First-principles data

| Crystal | Symmetry | Method | Remark | Result |
|---|---|---|---|---|
| CdSn4Te5 | R-3m | r2SCAN+rVV10 | - | volume of the conventional unit cell (hexagonal axes) 925.5 Å³; number of formula units Z 3 |
| tetragonal Ni₄W₃MoV₈ | No. 139 | HSE12 | doubtful: the cells may be in different spin or electronic states, so their differences needn't come from the stated change | volume of the conventional unit cell 418.8 Å³; number of formula units Z 2; volume per atom 13.09 Å³ |
| rhombohedral silicon carbide | No. 166 | PBE+D4 | - | volume of the conventional unit cell (hexagonal axes) 130.2 Å³; number of atoms in the cell 12 |
| orthorhombic MoW₂NbS₈ | No. 25 | r2SCAN+rVV10 | - | volume of the conventional unit cell (12 atoms) 220.8 Å³ |
| monoclinic Sn₆Se₅ | No. 12 | MACE-MPA-0 (machine-learned potential) | - | volume of the conventional unit cell (22 atoms) 619.4 Å³ |
| monoclinic La₃SbBiAs | No. 15 | HSE06 | - | volume of the conventional unit cell 805.4 Å³; number of formula units Z 4; volume per atom 33.56 Å³ |
| Fe2VSn | Fm-3m | vdW-DF-cx | - | volume of the conventional unit cell 209.4 Å³; number of atoms in the cell 16 |
| Pd4Cu2InGa | I4/mmm | r2SCAN | - | volume of the conventional unit cell 233.5 Å³; number of formula units Z 2 |